Within r2SCAN meta-GGA, GaAu₂AsSe₄ (I4̄, no. 82) is found to have a unit-cell volume (16 atoms) of 415.7 Å³.
TlSe-type InTlTe₂ was studied in r2SCANh, where its unit-cell volume equals 544.2 Å³ and its number of formula units Z equals 4.
Within r2SCAN+D3(BJ), Ga5PAs4 (I-4m2) is found to have a unit-cell volume of 438.3 Å³ and a number of atoms in the cell of 20.
Within AM05, Zr₃La (P4/mmm, no. 123) is found to have a unit-cell volume (4 atoms) of 98.42 Å³ and a volume per atom of 24.61 Å³.
TaCoRhIr (Pmmm) was studied in r2SCAN meta-GGA, where its unit-cell volume (Z = 1) equals 55.88 Å³.
Within PET-MAD-S 1.6 (machine-learned potential), Ga₂Ru₃Mo₃ (R3m, no. 160) is found to have a unit-cell volume (hexagonal axes, 24 atoms) of 347.1 Å³.
Within DFT (PBEsol), MoLi₂F₆ (P312, no. 149) is found to have a unit-cell volume (9 atoms) of 100.5 Å³.
Mg(NH3)2Cl2 (C2/m) was studied in r2SCAN+rVV10, where its unit-cell volume equals 241.8 Å³ and its number of formula units Z equals 2.